Computed values

[r2SCAN+U] BiCoO5V (space group P-1, #2): conduction-band density-of-states effective mass = 7.1 m₀, effective density of states at the conduction band edge at 300 K = 4.7e+20 per cm³, CB1–CB2 separation within the CBM spin channel = 0.01 eV, hole effective mass m_p* = 3.7 m₀, m_dh* = 4.7 m₀, valence band effective density of states N_v at 300 K = 2.6e+20 per cm³
[r2SCAN+rVV10] Dy2K3PrTe6 (space group C2/m, #12): conduction-band density-of-states effective mass = 1.3 m₀, effective density of states at the conduction band edge at 300 K = 3.9e+19 per cm³, ΔE to next CB = 0.23 eV, hole effective mass m_p* = 0.53 m₀, m_dh* = 0.98 m₀, valence band effective density of states N_v at 300 K = 2.4e+19 per cm³
[r2SCAN+rVV10] GeKLaSe4 (space group P21, #4): conduction-band density-of-states effective mass = 1.5 m₀, effective density of states at the conduction band edge at 300 K = 4.7e+19 per cm³, ΔE to next CB = 0.14 eV, hole effective mass m_p* = 0.67 m₀, m_dh* = 1.6 m₀, valence band effective density of states N_v at 300 K = 5.3e+19 per cm³
[r2SCAN+rVV10] Fr2AgCmBr6 (space group Fm-3m, #225): conduction-band density-of-states effective mass = 21 m₀, effective density of states at the conduction band edge at 300 K = 2.4e+21 per cm³, CB1–CB2 separation within the CBM spin channel = 0.11 eV, hole effective mass m_p* = 0.65 m₀, m_dh* = 2.0 m₀, valence band effective density of states N_v at 300 K = 7.3e+19 per cm³
[r2SCAN+U] GeNiO4Zn (space group Cmcm, #63): conduction-band density-of-states effective mass = 0.30 m₀, effective density of states at the conduction band edge at 300 K = 4.1e+18 per cm³, CB1–CB2 separation within the CBM spin channel = 1.62 eV, hole effective mass m_p* = 2.3 m₀, m_dh* = 2.3 m₀, valence band effective density of states N_v at 300 K = 8.7e+19 per cm³
[r2SCAN+rVV10] C13H4O2S5 (space group P-1, #2): conduction-band density-of-states effective mass = 3.8 m₀, effective density of states at the conduction band edge at 300 K = 1.8e+20 per cm³, ΔE to next CB = 0.12 eV, hole effective mass m_p* = 6.7 m₀, m_dh* = 7.7 m₀, valence band effective density of states N_v at 300 K = 5.3e+20 per cm³
[r2SCAN] AlMgS4Sc (space group Imma, #74): conduction-band density-of-states effective mass = 0.46 m₀, effective density of states at the conduction band edge at 300 K = 7.8e+18 per cm³, ΔE to next CB = 0.93 eV, hole effective mass m_p* = 1.1 m₀, m_dh* = 2.5 m₀, valence band effective density of states N_v at 300 K = 9.9e+19 per cm³
[r2SCAN] LaAl3H12 (space group R-3m): conduction-band density-of-states effective mass = 5.6 m₀, effective density of states at the conduction band edge at 300 K = 3.3e+20 per cm³, ΔE to next CB = 0.27 eV, hole effective mass m_p* = 1.2 m₀, m_dh* = 3.2 m₀, valence band effective density of states N_v at 300 K = 1.5e+20 per cm³
[r2SCAN] C2SSeY4 (space group P-6m2, #187): conduction-band density-of-states effective mass = 0.87 m₀, effective density of states at the conduction band edge at 300 K = 2e+19 per cm³, ΔE to next CB = 0.44 eV, hole effective mass m_p* = 0.48 m₀, m_dh* = 0.73 m₀, valence band effective density of states N_v at 300 K = 1.6e+19 per cm³
[r2SCAN+rVV10] C8H10ClN3O (space group P-1, #2): conduction-band density-of-states effective mass = 6.2 m₀, effective density of states at the conduction band edge at 300 K = 3.9e+20 per cm³, ΔE to next CB = 0.20 eV, hole effective mass m_p* = 14 m₀, m_dh* = 12 m₀, valence band effective density of states N_v at 300 K = 1.1e+21 per cm³
[r2SCAN] RbBe2AsH2 (space group Cmcm): conduction-band density-of-states effective mass = 0.67 m₀, effective density of states at the conduction band edge at 300 K = 1.4e+19 per cm³, ΔE to next CB = 0.86 eV, hole effective mass m_p* = 1.1 m₀, m_dh* = 1.3 m₀, valence band effective density of states N_v at 300 K = 3.8e+19 per cm³
[r2SCAN] CdGeN2 (space group I-42d): conduction-band density-of-states effective mass = 0.15 m₀, effective density of states at the conduction band edge at 300 K = 1.4e+18 per cm³, ΔE to next CB = 2.40 eV, hole effective mass m_p* = 1.2 m₀, m_dh* = 2.5 m₀, valence band effective density of states N_v at 300 K = 9.7e+19 per cm³
[r2SCAN+rVV10] GeTe4Tl2U (space group P2/m, #10): conduction-band density-of-states effective mass = 4.2 m₀, effective density of states at the conduction band edge at 300 K = 2.1e+20 per cm³, CB1–CB2 separation within the CBM spin channel = 0.23 eV, hole effective mass m_p* = 1.2 m₀, m_dh* = 3.9 m₀, valence band effective density of states N_v at 300 K = 1.9e+20 per cm³
[r2SCAN+rVV10] Cs4GeS6Si (space group Cm, #8): conduction-band density-of-states effective mass = 3.1 m₀, effective density of states at the conduction band edge at 300 K = 1.4e+20 per cm³, ΔE to next CB = 0.67 eV, hole effective mass m_p* = 7.3 m₀, m_dh* = 8.0 m₀, valence band effective density of states N_v at 300 K = 5.7e+20 per cm³
[r2SCAN] BaNa2O6Si2 (space group P21, #4): conduction-band density-of-states effective mass = 0.46 m₀, effective density of states at the conduction band edge at 300 K = 7.9e+18 per cm³, ΔE to next CB = 0.76 eV, hole effective mass m_p* = 4.6 m₀, m_dh* = 8.1 m₀, valence band effective density of states N_v at 300 K = 5.8e+20 per cm³
[r2SCAN] Mg2SSe (space group P-4m2, #115): conduction-band density-of-states effective mass = 0.28 m₀, effective density of states at the conduction band edge at 300 K = 3.7e+18 per cm³, ΔE to next CB = 0.61 eV, hole effective mass m_p* = 1.2 m₀, m_dh* = 4.9 m₀, valence band effective density of states N_v at 300 K = 2.7e+20 per cm³